Q: What does r2SCAN+rVV10 give for orthorhombic NpCuFrTe3 (Cmcm)?
A: The G is 16 GPa and the modulus of elasticity is 39 GPa.

Task: estimate the r2SCAN result for CaAl2Se4 (Cccm).
Answer: G 21 GPa and modulus of elasticity 53 GPa

Task: estimate the r2SCAN+U result for quadruple perovskite Cr4Mn3LaO12.
Answer: G 114 GPa and modulus of elasticity 290 GPa

Q: What does r2SCAN+rVV10 give for monoclinic K2ZnBr4 (potassium tetrabromozincate) (P21)?
A: The G is 6 GPa and the modulus of elasticity is 16 GPa.